At the SevenNet-l3i5 (machine-learned potential) level, BiTaO$_4$ (bismuth tantalum oxide) (space group Cmmm) shows a unit cell volume (Z = 2) of 174.4 Å³ and a volume per atom of 14.53 Å³. According to r²SCAN+rVV10, HgBeCl$_4$ (mercury beryllium chloride) (space group P4$_2$/m) has a unit cell volume (Z = 2) of 317.6 Å³. According to MACE-MPA-0 (machine-learned potential), Ba$_2$OS (space group P3m1) has a unit cell volume (4 atoms) of 139.3 Å³ and a volume per atom of 34.82 Å³. At the r²SCAN+rVV10 level, Li$_2$PdSb (lithium palladium antimonide) (space group Fm$\bar{3}$m) shows a cell volume (Z = 4) of 244.8 Å³ and a volume per atom of 15.30 Å³. At the PBE+U level, CuNi$_3$O$_2$F$_6$ (space group P2$_1$/c) shows a unit cell volume of 273.1 Å³ and a number of formula units Z of 2. At the MACE-MPA-0 (machine-learned potential) level, LN-type ZnSnO$_3$ shows a unit cell volume (hexagonal axes) of 351.2 Å³, a number of formula units Z of 6 and a volume per atom of 11.71 Å³. At the MACE-MPA-0 (machine-learned potential) level, SrTaNO$_2$ (space group Pmc2$_1$) shows a unit cell volume (10 atoms) of 135.8 Å³. According to MACE-MPA-0+D3(BJ) (machine-learned potential), BaSr$_3$Hf$_2$Se$_8$ (barium strontium hafnium selenide) (space group Pm) has a conventional cell volume of 423.9 Å³, a number of formula units Z of 1 and a volume per atom of 30.28 Å³. At the PET-OMat-S (machine-learned potential) level, ZrV3Si4 (space group Pmm2) (remark: doubtful: it relaxed to a cell whose proportions differ from the given one's by over 8%) shows a conventional cell volume (Z = 1) of 117.1 Å³. According to HSE06, the V-Ta compound V$_2$Ta$_3$ (space group R$\bar{3}$m) has a cell volume (hexagonal axes, Z = 3) of 243.1 Å³ and a volume per atom of 16.21 Å³. According to r2SCAN, the Mg-Pb compound Mg$_2$Pb (space group P$\bar{6}$2m) has a unit cell volume (Z = 3) of 221.0 Å³. At the HSE06 level, Ge$_2$Bi$_2$Te$_5$ (space group Cm) shows a unit-cell volume (18 atoms) of 593.8 Å³. According to r2SCAN, Sc$_2$SnO (scandium tin oxide) (space group Pnma) has a unit-cell volume (16 atoms) of 311.4 Å³ and a volume per atom of 19.46 Å³. According to r²SCAN+D3(BJ), NaRhF₆ (space group R3̄, rhombohedral) has a conventional cell volume (hexagonal axes, 24 atoms) of 325.9 Å³ and a volume per atom of 13.58 Å³. At the PET-OMAD-S (machine-learned potential) level, La4Bi3Te (space group Pmmm) shows a unit cell volume of 281.2 Å³ and a number of formula units Z of 1. According to PBEsol, the Mg-Au-In compound Mg$_2$AuIn (space group Cmmm) has a volume of the conventional unit cell (Z = 2) of 155.9 Å³ and a volume per atom of 19.49 Å³.